Simulation summary

Na2TiO3 (P-1); HSE06; unit cell volume 131.3 Å³; number of atoms in the cell 12
Ta2TiSiC4 (P3m1); HSE06; unit cell volume (Z = 1) 102.3 Å³; volume per atom 12.79 Å³
W6Ge (P4/mmm); r2SCAN; unit cell volume (14 atoms) 219.1 Å³
MgScInSi (Pmmm); r2SCAN; unit cell volume 77.89 Å³; number of atoms in the cell 4
Cs3PdF5 (P4/mbm); r2SCAN+rVV10; unit cell volume (18 atoms) 397.6 Å³
Hf5Cd4Al (P4/mmm); HSE06; unit cell volume 206.3 Å³; number of formula units Z 1; volume per atom 20.63 Å³
SrSnGeSe4 (Ama2); r2SCAN+rVV10; unit cell volume (Z = 4) 771.4 Å³
ZrHf2TaN4 (P2/m); r2SCAN; unit cell volume 91.52 Å³; number of atoms in the cell 8
Ga7P4As3 (R3m); r2SCAN; unit cell volume (hexagonal axes, Z = 3) 893.6 Å³
KPt2Se3 (R-3m); PBEsol; unit cell volume (hexagonal axes) 910.3 Å³; number of formula units Z 6
Ba6SbP5 (P31m); GAM; unit cell volume (12 atoms) 433.4 Å³; volume per atom 36.12 Å³
trigonal silver fulminate (AgNCO) (R-3); r2SCAN+D3(BJ)-ATM; unit cell volume (hexagonal axes) 1166 Å³; number of formula units Z 18